Calculated properties

We ran r2SCAN on Ca2RhZn (P21/m) and found that its Ca 3d projected DOS at the Fermi level (states/eV per Ca atom) is 0.23, its Rh 4d projected DOS at the Fermi level (states/eV per Rh atom) is 0.27 and its Zn 3d projected DOS at the Fermi level (states/eV per Zn atom) is 0.005.
When Pd7B3 (P63mc) is calculated with r²SCAN+rVV10, the theoretical density is 10.60 g/cm^3, the E_hull (compound itself excluded from the hull) is 18 meV/atom, the atomization energy per atom is 5.26 eV atom⁻¹ and the density of states at the Fermi level is 0.35 per eV per atom.
When Fe4GeSi4 (P4mm) is calculated with r2SCAN, the theoretical density is 6.77 g/cm^3, the E_hull (compound itself excluded from the hull) is 65 meV/atom, the atomization energy per atom is 4.76 eV atom⁻¹ and the density of states at the Fermi level is 0.16 per eV per atom.
We ran r2SCAN on tetragonal PdTi (#123) and found that its Pd NQCC (absolute value) is 0.955 MHz and its Pd NQR frequency ν_NQR (highest line) is 0.287 MHz.
When rhombohedral InPb₂KCl₆ (#146) is calculated with r²SCAN+rVV10, the convex hull distance ΔE_hull is 65 meV/atom, the atomization energy per atom is 3.25 eV atom⁻¹, the theoretical density is 4.23 g/cm^3 and the SOC-corrected formation energy is -1.426 eV atom⁻¹.
We ran r²SCAN+rVV10 on orthorhombic Sr₅N₃ (#63) and found that its formation energy is -0.66 eV atom⁻¹.
When P63mc AlN(10-10) on Fm-3m Cu(100) is calculated with r²SCAN+rVV10 (remark: an idealized interface; this method failed its lab check), the high-frequency (clamped-ion) inverse interface capacitance is -1.7 m²/F and the clamped-ion equivalent oxide thickness change ΔEOT is -0.6 angstrom.
When a vacancy on the O site (V_O) in glassy Hf₁₈.₁₈Si₁₈.₁₈O₄₅.₄₅N₁₈.₁₈ (mean over sites) is calculated with HSE06 (remark: this method failed its lab check in oxides; a learned potential made the glass), the double acceptor level (-/2-) above Ev is 3.86 eV, the double acceptor level (-/2-) below Ec is 0.53 eV, the transition level (2+/0) above Ev is 2.56 eV, the transition level (2+/0) below Ec is 1.83 eV, the transition level (0/2-) above Ev is 3.83 eV and the transition level (0/2-) below Ec is 0.56 eV.
When tetragonal ZnBeSi₂As₄ (#82) (at 300 K) is calculated with r2SCAN, the cubic anharmonic force as a percentage of the harmonic force at classical thermal displacements is 15, the 100 × τ_4ph⁻¹/τ_total⁻¹ for heat-carrying modes is 8 and the percentage contribution of tunneling to thermal conductivity is 0.00.
We ran HSE06 + spin-orbit coupling on monoclinic SnZnSbAs (#9) and found that its Seebeck coeff. (intrinsic, 3rd most conductive direction, 300 K) is -690 μV K⁻¹, its Seebeck coeff. (intrinsic, 3rd most conductive direction, 600 K) is -352 μV K⁻¹ and its Seebeck coeff. (intrinsic, 3rd most conductive direction, 900 K) is -254 μV K⁻¹.
We ran RPA+ on HSE06's orbitals on a neutral vacancy on the O sublattice (V_O) (on the site with bonds of Hf 2.04, Hf 2.14, Zr 2.17 Å) in ordered ferroelectric HZO (charge state 0) (remark: this method missed its lab check) and found that its formation energy with the chemical potential set to half the energy of a free O₂ molecule is 6.82 eV.
We ran SCAN on tetragonal ZnIr₂Ta₂ (#127) (remark: doubtful: it includes the strain energy of another functional's geometry) and found that its formation energy is -0.45 eV atom⁻¹.
When NbAuBi (I4/mmm) is calculated with r2SCAN, the minimum Nb–Au interatomic distance is 2.87 angstrom and the minimum Au–Bi interatomic distance is 3.01 angstrom.
We ran r²SCAN with HSE06 band edges on an Au dopant on a Si site (Au_Si) in zinc-blende GeSi (#216) (in the growth that favours it most) (remark: further charges may be stable) and found that its energy of defect formation with the Fermi level at the gap centre is 1.54 eV.
When tetragonal Tm₄Na₅Si₄O₁₆F (#82) (at 300 K) is calculated with r2SCAN, the cubic anharmonic force as a percentage of the harmonic force at classical thermal displacements is 14, the 100 × τ_4ph⁻¹/τ_total⁻¹ for heat-carrying modes is 17 and the percentage contribution of tunneling to thermal conductivity is 28.
We ran r2SCAN on tetragonal CuCs₂F₄ (#139) and found that its magnetization is 0.068 T.
When trigonal ScSrKCl₆ (#163) is calculated with HSE06, the calculated bandgap is 5.76 eV.
When monoclinic CaSiP₂O₈ (#12) is calculated with HSE06, the high-frequency dielectric constant ε∞ is 2.70, the RI is 1.64, the optical anisotropy Δn is 0.014, the normal-incidence reflectance below the band gap is 0.059 and the electronic part of the polarisability (αel) is 11.4 Å³ per formula unit.
When cubic ZnEu (#221) is calculated with r2SCAN, the reflectivity (450 nm) is 48 %, the reflectivity (550 nm) is 46 %, the reflectivity (633 nm) is 51 % and the reflectivity (650 nm) is 53 %.
When hexagonal MoBO₃ (#190) is calculated with HSE06, the calculated bandgap is 3.76 eV.
We ran LDA on tetragonal In₄AgAu (#123) and found that its calculated bandgap is 0.00 eV.
When monoclinic Au₂Mg₃Ge₄ (#12) is calculated with HSE06 (remark: doubtful), the mean density of states in a window of roughly ±0.4 eV centred on EF is 0.271 states/eV per atom.
When monoclinic BiSn₃Rh₄ (#6) is calculated with r2SCAN, the plasma frequency ωp is 4.56 eV, the square root of the mean-square Fermi velocity is 5.99 ×10⁵ m/s, the product of electrical resistivity ρ and carrier mean free path λ is 15.0 ×10⁻¹⁶ Ω m², the smallest intraband plasma frequency is 2.78 eV, the highest plasma frequency ωp in any direction is 5.66 eV and the ρλ product along the best axis is 10.1 ×10⁻¹⁶ Ω m².
When cubic InPd₃ (#221) is calculated with r2SCAN, the Raman scattering efficiency S of the strongest mode is 0 ×10⁻⁹ per cm per sr and the Raman scattering efficiency integrated over the whole spectrum is 0 ×10⁻⁹ per cm per sr.